{"formula": "tantalum nitride (10-11) [P-6m2] on copper antimony disulfide (001)", "xc": "r2SCAN+rVV10", "shortest distance across the interface [Å]": 2.40, "interface dipole [eV]": -1.05}
{"formula": "ZrNi3 contact to c-BN(001)", "xc": "r2SCAN", "areal energy density of the interface [J/m2]": 3.34}
{"formula": "Na3POS3", "sg": "No. 36", "xc": "r2SCAN", "E above hull [meV per atom]": 0.0, "atomisation energy per atom [eV/atom]": 3.70, "crystal density [g/cc]": 2.17}
{"formula": "RbTl2Ni2F7", "sg": "I4/mmm", "xc": "r2SCAN+U", "m_e* (DOS) [m0]": 2.9, "conduction-band effective DOS at 300 K [per cm³]": 1.3e+20, "energy separation to the next conduction band of the same spin [eV]": 0.00, "hole effective mass m_p* [m0]": 2.0, "DOS effective mass m*_DOS (holes) [m0]": 5.9, "N_V (300 K) [per cm³]": 3.6e+20}
{"formula": "AlBeMn4B4", "sg": "No. 51", "xc": "r2SCAN", "G [GPa]": 147, "Young's modulus E [GPa]": 326}
{"formula": "Tb3WO9B", "sg": "No. 173", "case": "Tb-on-W antisite", "xc": "r2SCAN with HSE06 band edges", "E_ZPL (electron capture, initial charge -2) [eV]": 2.87, "relaxation energy for electron capture in charge state -2 [eV]": 1.17, "mean energy of the phonons coupled to electron capture by a center of charge -2 [meV]": 47, "lower bound on the HR factor for electron capture at charge -2": 24.7, "classical activation energy for non-radiative electron capture by a centre of charge -2 [eV]": 0.61, "peak emission energy E_em for electron capture at charge -2 (if radiative) [eV]": 1.70}
{"formula": "V5Te8", "sg": "C2/m", "xc": "r2SCAN+rVV10", "plasma energy ħω_p [eV]": 1.17, "root mean square (RMS) electron velocity on the Fermi surface [×10⁵ m/s]": 1.84, "bulk resistivity × electron mean free path [×10⁻¹⁶ Ω m²]": 92.0, "lowest Drude plasma frequency [eV]": 1.10, "maximum Drude plasma frequency [eV]": 1.21, "ρ × λ (best axis) [×10⁻¹⁶ Ω m²]": 73.2}
{"formula": "ZrSc4N5", "sg": "No. 71", "case": "interstitial P atom", "xc": "r2SCAN", "Δμ_tot of the cell upon incorporation of a single P atom [μ_B]": 0.00}
{"formula": "SnC", "sg": "No. 11", "xc": "r2SCAN+rVV10", "crystal density [g/cc]": 5.01, "decomposition energy ΔE_d (compound minus competing phases) [meV per atom]": 60, "atomisation energy per atom [eV/atom]": 5.53, "D(E_F) [per eV per atom]": 0.11}
{"formula": "Ga2ZnBaGe", "sg": "No. 119", "xc": "SevenNet-0 (machine-learned potential)", "atomic volume [Å3/atom]": 23.2}
{"formula": "Y3MnAl3SiGe", "sg": "P-6", "case": "spins alternating (0001) planes", "xc": "HISS", "net spin moment [μB/atom]": 0.00}
{"formula": "ordered Hg0.25Cd0.75S", "sg": "No. 215", "case": "interstitial H atom, in the growth that favours it most", "xc": "r2SCAN+rVV10 with HSE06 band edges", "formation energy ΔE_f with the Fermi level at the center of the bandgap [eV]": 0.87}